Simulation summary

NiPt3Te4 in Fmmm by TM → cell volume V 806.1 Å³, number of formula units Z 4, volume per atom 25.19 Å³
Ba2AgO4 in I4/mmm by r²SCAN-L → cell volume V 227.8 Å³, number of formula units Z 2
Ca2NiVO6 in No. 123 by DFT-PBE → cell volume V 108.0 Å³, number of formula units Z 1, volume per atom 10.80 Å³
CuCdZnAlTe4 in No. 7 by DFT-r2SCAN → cell volume V (Z = 2) 470.7 Å³
CsAl(PO4)F in P3 by HSEsol → cell volume V (8 atoms) 135.3 Å³
Ba2CuO2F2 in No. 139 by DFT-HSE06 → cell volume V 224.8 Å³, number of formula units Z 2
AgTlSe2 in No. 166 by DFT-r2SCAN → cell volume V (hexagonal axes, Z = 3) 280.3 Å³, volume per atom 23.36 Å³
Na2LiScF6 in No. 225 by DFT-PBE → cell volume V (40 atoms) 516.0 Å³